{"compound": "hexagonal Tl3BO3", "space_group": "P6_3/m", "method": "HSEsol", "volume of the unit cell [Å³]": 270.9, "number of formula units Z": 2}
{"compound": "cubic ScF3", "space_group": "Pm-3m", "method": "revPBE", "volume of the unit cell (Z = 1) [Å³]": 68.76}
{"compound": "trigonal Si30BC28N", "space_group": "P3", "method": "r2SCAN", "volume of the unit cell (60 atoms) [Å³]": 622.2, "volume per atom [Å³]": 10.37}
{"compound": "orthorhombic Fe2CoPt3", "space_group": "Cmmm", "method": "SevenNet-0 (machine-learned potential)", "volume of the unit cell (24 atoms) [Å³]": 322.3, "volume per atom [Å³]": 13.43}